Computed values

With r2SCAN+D3(BJ)-ATM, we obtain for orthorhombic Ag₃Sn a unit-cell volume of 148.3 Å³ and a number of atoms in the cell of 8.
Calculations on AlPt3 (space group Pm-3m) with vdW-DF-cx yield a unit cell volume (4 atoms) of 58.62 Å³.
With GFN1-xTB (tight binding), we obtain for Al4NAs3 (space group Amm2) (remark: doubtful: it relaxed to a cell whose proportions differ from the given one's by over 8%) a conventional cell volume (16 atoms) of 292.1 Å³ and a volume per atom of 18.26 Å³.
With r2SCAN meta-GGA, we obtain for MgYCu₂ (space group P4/mmm, tetragonal) a volume of the conventional unit cell of 72.53 Å³ and a number of atoms in the cell of 4.
Calculations on alpha-Li₃N with r2SCAN meta-GGA yield a unit cell volume of 43.52 Å³, a number of atoms in the cell of 4 and a volume per atom of 10.88 Å³.
Calculations on Mg3Sb2 (space group P-3m1) with r2SCAN meta-GGA yield a unit cell volume of 130.9 Å³ and a number of formula units Z of 1.
Calculations on Cu2SiSeS2 (space group Cc) with r2SCAN meta-GGA yield a unit cell volume (24 atoms) of 441.2 Å³ and a volume per atom of 18.38 Å³.
With DFT (PBE), we obtain for CePt₂B (space group P6₂22, hexagonal) a unit cell volume (Z = 3) of 207.5 Å³.
Calculations on Sr₃Zn₃As₄ (space group I-43d, cubic) with r2SCAN+rVV10 yield a volume of the unit cell of 904.8 Å³ and a number of atoms in the cell of 40.
With DFT (PBE), we obtain for MgZnO₂ (space group I-42d, tetragonal) a unit-cell volume (16 atoms) of 196.4 Å³.
With DFT (PBEsol), we obtain for NiAs-type AlAs a unit-cell volume of 72.18 Å³ and a number of formula units Z of 2.
With rigid-ion Morse (force field), we obtain for Mg₂SiO₄ (space group P-3m1, trigonal) a conventional cell volume of 150.8 Å³ and a number of atoms in the cell of 14.
With PET-OMAD-S (machine-learned potential), we obtain for AuSn4Sb (space group C2/c) a volume of the unit cell (Z = 4) of 617.8 Å³.
With r2SCAN meta-GGA, we obtain for TaCu₂ (space group Immm, orthorhombic) a unit cell volume of 82.06 Å³, a number of formula units Z of 2 and a volume per atom of 13.68 Å³.
With DFT-LDA, we obtain for LiHfIrSn (space group F-43m, cubic) a conventional cell volume (Z = 4) of 255.2 Å³ and a volume per atom of 15.95 Å³.
With HSE06 hybrid DFT, we obtain for Ca₄AsSbO (space group I4mm, tetragonal) a unit cell volume (Z = 2) of 341.5 Å³.